| crystal | symmetry | method | remark | result |
|---|---|---|---|---|
| IScTe | Pmmn | r2SCAN+D4 | - | cell volume V (6 atoms) 205.3 Å³ |
| Al2Ga2InN6Y | Cm | PBE | - | cell volume V (24 atoms) 317.4 Å³ |
| O5Sr3V | P4/nbm | r2SCAN+U | - | cell volume V 511.9 Å³; number of atoms in the cell 36 |
| CrPd12Zn3 | P4/mmm | PET-OMat-S (machine-learned potential) | - | cell volume V (Z = 1) 238.6 Å³ |
| Li2PbGeS2Se2 | P2 | r²SCAN | - | cell volume V (16 atoms) 359.7 Å³ |
| Cr3O8Si | Pmmm | PET-OMat-S (machine-learned potential) | - | cell volume V (12 atoms) 113.9 Å³; volume per atom 9.494 Å³ |
| Ca2IrNiSn4 | Amm2 | r²SCAN | - | cell volume V (16 atoms) 350.9 Å³ |
| silver | Fm-3m | PBE | - | cell volume V (4 atoms) 71.44 Å³ |
| ZnAt2 | I-42d | PET-MAD-S 1.6 (machine-learned potential) | doubtful: it relaxed to a cell whose proportions differ from the given one's by over 8% | cell volume V (12 atoms) 474.8 Å³ |
| BiMnO6Ru | P-31c | r²SCAN | - | cell volume V 219.1 Å³; number of formula units Z 2 |
| Ag2Ge3HgYb3 | Cm | r²SCAN | - | cell volume V 760.0 Å³; number of atoms in the cell 36; volume per atom 21.11 Å³ |
| K2PtSe2 | Immm | HSE06 | - | cell volume V (10 atoms) 273.9 Å³ |